Within r²SCAN, D019 Fe3Sn in P63/mmc is found to have a CIELAB lightness L* of 77, a CIE 1976 a* coordinate of -1, a b* of -1 and a chroma C* of 2.
Within r²SCAN, Sc$_{2}$Pd$_{3}$Au$_{4}$ intermetallic in C2/m is found to have a CIELAB lightness L* of 75, a CIE 1976 a* coordinate of 0.00, a b* of -1 and a chroma C* of 1.
BaSrAu$_{2}$ intermetallic in Amm2 was studied in r²SCAN, where its CIELAB lightness L* equals 67, its CIE 1976 a* coordinate equals 14, its b* equals 9 and its chroma C* equals 17.
Sc5PdCu4 in P4/mmm was studied in r²SCAN, where its CIELAB lightness L* equals 69, its CIE 1976 a* coordinate equals 6, its b* equals 16 and its chroma C* equals 17.
Rh$_{2}$PtZn$_{3}$ intermetallic in P$\bar{3}$m1 was studied in r²SCAN, where its CIELAB lightness L* equals 79, its CIE 1976 a* coordinate equals -1, its b* equals 4 and its chroma C* equals 4.
Within r²SCAN, Ca$_{6}$Ni$_{2}$Cu intermetallic in Immm is found to have a CIELAB lightness L* of 81, a CIE 1976 a* coordinate of 2, a b* of 3 and a chroma C* of 3.
Within r²SCAN, CuRhIrS$_{4}$ (copper rhodium iridium sulfide) in Imma is found to have a CIELAB lightness L* of 69, a CIE 1976 a* coordinate of -4, a b* of -3 and a chroma C* of 5.
Nd$_{2}$Pd$_{3}$Ge$_{5}$ (neodymium palladium germanide) in Ibam was studied in r²SCAN, where its CIELAB lightness L* equals 78, its CIE 1976 a* coordinate equals 1, its b* equals 3 and its chroma C* equals 3.
LaRhGe3 in I4mm was studied in r²SCAN, where its CIELAB lightness L* equals 78, its CIE 1976 a* coordinate equals 1, its b* equals 2 and its chroma C* equals 2.
Within r²SCAN, Pd$_{6}$Ag$_{5}$Ga intermetallic in Immm is found to have a CIELAB lightness L* of 82, a CIE 1976 a* coordinate of 0.00, a b* of 6 and a chroma C* of 6.
Within r²SCAN, Al$_{2}$Pt$_{2}$RhZnZr$_{3}$ in Amm2 is found to have a CIELAB lightness L* of 80, a CIE 1976 a* coordinate of -2, a b* of 7 and a chroma C* of 7.
SbSe$_{2}$Y$_{4}$ in Cmcm was studied in r2SCAN+rVV10, where its CIELAB lightness L* equals 69, its CIE 1976 a* coordinate equals 0.00, its b* equals 11 and its chroma C* equals 11.
GePt$_{3}$Si$_{4}$Sr$_{2}$ in P$\bar{4}$m2 was studied in r²SCAN, where its CIELAB lightness L* equals 80, its CIE 1976 a* coordinate equals 1, its b* equals 9 and its chroma C* equals 9.
Within r²SCAN, YGa$_{2}$Ge (yttrium gallium germanide) in P4/mmm is found to have a CIELAB lightness L* of 86, a CIE 1976 a* coordinate of -1, a b* of -2 and a chroma C* of 2.
Within r2SCAN+rVV10, BaBi$_{4}$Br$_{2}$O$_{6}$ in I4/mmm is found to have a CIELAB lightness L* of 53, a CIE 1976 a* coordinate of -2, a b* of -1 and a chroma C* of 2.
Within r²SCAN, Au4AlSn5 in C2/m is found to have a CIELAB lightness L* of 87, a CIE 1976 a* coordinate of 0.00, a b* of 1 and a chroma C* of 1.